First-principles data

compound	space group	system	method	remark	result	experiment
C22H18	P-1	-	r2SCAN+rVV10	-	ΔE_hull 203 meV atom⁻¹; cohesive energy 5.23 eV/atom; D_calc 1.32 g/cc	-
NbO(AsO4)	P4/n	arsenic vacancy, in the growth that favours it most	r2SCAN with HSE06 band edges	further charges may be stable	formation energy at the VBM for charge state -3 15.32 eV; formation energy at the VBM for charge state -5 21.53 eV	-
InTe2	P1	-	r2SCAN+rVV10	-	net spin moment 0.0 μ_B/atom	-
magnesium ruthenium oxide (MgRuO4)	P2/c	(010) facet	r2SCAN meta-GGA	-	workfunction 6.4 eV	-
AsTe	Fm-3m	+3.6% shear strain between [001] and [110]	r2SCAN meta-GGA	doubtful: the k-mesh, or the interpolation on it, may be too coarse	E(ε) − E(0) 0.728 meV atom⁻¹; shear stress 0.347 GPa	-
strontium hafnium chloride (Sr2HfCl8)	C2/m	-	r2SCAN+rVV10	-	me* along b 2.3 m_0; conduction-band effective mass along a 4.9 m_0; electron effective mass perpendicular to the ab plane 36 m_0	-
scandium oxide (Sc3O)	R-3c	substitutional lanthanum impurity at the scandium site, 1 in 24	r2SCAN meta-GGA	-	density of states N(E) averaged over approximately EF ± 0.4 eV 1.012 states/eV per atom	-
Ca-Ir-Pd-Ga compound CaIrPdGa2	P4/nmm	-	r2SCAN meta-GGA	-	bulk elastic modulus 115 GPa	-
Ni-Rh-Pt compound Ni2Rh5Pt2	C2/m	-	r2SCAN meta-GGA	-	number of electrons in occupied 3d states per Ni atom 8.7; barycentre of the filled part of the Ni 3d band referenced to the Fermi energy -2.14 eV; number of electrons in occupied 4d states per Rh atom 8.2; barycentre of the filled part of the Rh 4d band referenced to the Fermi energy -2.97 eV; number of electrons in occupied 5d states per Pt atom 8.9; barycentre of the filled part of the Pt 5d band referenced to the Fermi energy -3.82 eV	-
Mn-Ni-Ir compound Mn2NiIr	I-4m2	-	r2SCAN meta-GGA	-	resistivity–mean free path product along the worst axis 29.9 ×10⁻¹⁶ Ω m²	-
iron copper carbide (Fe3Cu3C2)	R32	-	PET-OMat-S (machine-learned potential)	-	shear modulus (VRH average) 57.93 GPa; aggregate Young's modulus Y (VRH) 155.9 GPa; second-order elastic constant C11 252.2 GPa; second-order elastic constant C12 142.1 GPa; second-order elastic constant C13 124.5 GPa; second-order elastic constant C33 230.8 GPa	-
Ag-Au-In compound Ag5Au5In	P-1	-	r2SCAN meta-GGA	-	ΔEf 0.0 eV/atom	-
GaAlN2	P3m1	N on Ga's site	DD-RSH-CAM	-	charge-state transition level (2+/1+) referenced to the VBM 1.23 eV; charge-state transition level (2+/1+) under the CBM 3.64 eV; charge-state transition level (1+/0) referenced to the VBM 2.49 eV; charge-state transition level (1+/0) under the CBM 2.39 eV	-
Mg-Pd-Ga compound Mg4PdGa3	P4/mmm	-	r2SCAN meta-GGA	-	ΔEf -0.3 eV/atom	-
potassium neptunium chloride (K3NpCl7)	Cm	-	r2SCAN+rVV10	-	absolute value of the spin moment μS at the Np site (SOC included) 2.74 μB; total spin mag. moment incl. SO coupling 2.87 μB per formula unit	-
manganese indium tin iodide (MnIn2SnI6)	R3	-	r2SCAN+U+rVV10	-	net spin moment 0.0 μ_B/atom	-
Y-Ru-In compound Y6Ru2In	Immm	-	r2SCAN meta-GGA	-	interband contribution to ε2 at 3 eV 12; interband contribution to ε2 at 5 eV 6.0	-
InSbSe4	P2/m	-	r2SCAN+rVV10	-	magnitude of the Sb quadrupole coupling constant 43.9 MHz; max. NQR freq. (Sb) 13.2 MHz	-
Yb2CdS4	I41/amd	Ag substituting for Cd, 1 in 4	vdW-DF2	-	energy of substitution 1.8 eV	-
orpiment (As2S3)	-	-	r2SCAN+D3(BJ)	-	directional harmonic mean hole mass ⟨1/mh*⟩⁻¹ 1.141 m_0	-
AlP (110) (F-43m) covered by Pt (110) (Fm-3m)	-	-	r2SCAN+rVV10	-	minimum interfacial distance 2.20 Å; interfacial dipole 0.63 eV	-
Cs2S2O8	P21/c	-	r2SCAN meta-GGA	-	electric field gradient (EFG) Vzz at cesium nuclei -2.34 ×10²¹ V/m²; asymmetry parameter of the electric field gradient at Cs 0.90; magnitude of the Cs quadrupole coupling constant 0.194 MHz; max. NQR freq. (Cs) 0.038 MHz; electric field gradient (EFG) Vzz at sulfur nuclei 7.72 ×10²¹ V/m²; asymmetry parameter of the electric field gradient at S 0.09	-
melt-quenched amorphous (In2O3)0.472(ZnO)0.425(Ga2O3)0.102	-	-	r2SCAN+rVV10	a learned potential made the glass	average Z*(Ga) 2.89 e; average Z*(In) 3.21 e; average Z*(O) -2.11 e; average Z*(Zn) 2.14 e	-
epsilon-In2S3	-	-	HSE06 hybrid DFT	-	calculated minimum direct band gap 1.70 eV; D_calc 4.89 g/cc; ΔE vs. competing phases 33 meV atom⁻¹	In2S3 (β, I41/amd): smallest direct gap = 2.03 eV (300 K, optical), density = 4.613 g/cm³ (single crystal)